r2SCAN with HSE06 band edges run on alpha-aluminum oxide, Al-site Fe (Fe_Al) finished: emission FWHM at 300 K for hole capture in charge state -1 = 0.76 eV